First-principles data

When NbVC (P3m1) is calculated with DFT-PBEsol, the cell volume (Z = 1) is 36.74 Å³.

We ran r2SCAN+rVV10 on tetragonal CdGeO₃Zn (P4mm) and found that its cell volume (12 atoms) is 168.9 Å³ and its volume per atom is 14.08 Å³.

We ran DFT-r2SCAN on orthorhombic Ga₉W (Pbam) and found that its cell volume (80 atoms) is 1438 Å³ and its volume per atom is 17.98 Å³.

We ran DFT-HSE06 on rhombohedral InS₂Y (R-3m) and found that its cell volume (hexagonal axes, 12 atoms) is 309.8 Å³.

We ran DFT-r2SCAN on tetragonal Ni₂Pd₃ (I4/mmm) and found that its cell volume (10 atoms) is 133.5 Å³.

When tetragonal AlPd₂ (I4/mcm) is calculated with DFT-PBEsol, the cell volume is 174.5 Å³ and the number of atoms in the cell is 12.

When sulvanite-type Cu₃TaTe₄ is calculated with DFT-PBE, the cell volume (Z = 1) is 216.9 Å³.

We ran GFN1-xTB (tight binding) on orthorhombic CGe₅Si₂ (Cmm2) and found that its cell volume is 327.1 Å³ and its number of atoms in the cell is 16.

We ran PET-OMat-S (machine-learned potential) on trigonal ordered Cd₀.₅Hg₀.₅Se (P3m1) and found that its cell volume (4 atoms) is 121.5 Å³ and its volume per atom is 30.38 Å³.

We ran rMS-RPBEl on rhombohedral Cl₆HgMnNa₂ (R3) and found that its cell volume (hexagonal axes, Z = 3) is 777.1 Å³.

We ran DFT-HSE06 on Ir5Ru3 (P4/mmm) and found that its cell volume is 109.6 Å³ and its number of atoms in the cell is 8.

When rhombohedral Cu₂Ir₂Pd (R-3m) is calculated with PET-OMat-S (machine-learned potential), the cell volume (hexagonal axes, 15 atoms) is 206.9 Å³.

We ran DFT-PBEsol on monoclinic Mg₆SSe₂Te₃ (Pm) and found that its cell volume is 345.4 Å³, its number of formula units Z is 1 and its volume per atom is 28.78 Å³.

When monoclinic MoS₃SeV (Cm) is calculated with rVV10, the cell volume is 452.7 Å³ and the number of atoms in the cell is 24.

We ran PET-OMat-S (machine-learned potential) on Y4ScAl5 (P4/mmm) and found that its cell volume is 225.2 Å³, its number of atoms in the cell is 10 and its volume per atom is 22.52 Å³.

We ran DFT-PBEsol on rhombohedral CNa₆Te (R-3m) and found that its cell volume (hexagonal axes) is 658.1 Å³ and its number of atoms in the cell is 24.

We ran r2SCAN+rVV10 on orthorhombic NbPSeTe₃ (Cmmm) and found that its cell volume is 590.4 Å³ and its number of formula units Z is 4.

When Hf9Co6Sb10 (P-4) is calculated with r2SCAN+rVV10, the cell volume (Z = 1) is 523.5 Å³.

We ran DFT-r2SCAN on orthorhombic AlF₆NaV (Imma) and found that its cell volume (36 atoms) is 502.6 Å³.

When orthorhombic AlN₅Sc₃Y (Imm2) is calculated with DFT-PBE, the cell volume is 232.9 Å³ and the number of atoms in the cell is 20.

We ran DFT (LDA) on zincblende MgTe and found that its cell volume is 260.0 Å³ and its number of formula units Z is 4.

We ran DFT-r2SCAN on cubic H₃MgNi (Pm-3m) and found that its cell volume (Z = 1) is 36.40 Å³.

When BaCa2Pb3S6 (C2/m) is calculated with DFT-r2SCAN, the cell volume (Z = 2) is 640.6 Å³ and the volume per atom is 26.69 Å³.

When trigonal AlGa₂In₃N₆ (P31m) is calculated with DFT-PBEsol, the cell volume is 158.7 Å³, the number of formula units Z is 1 and the volume per atom is 13.22 Å³.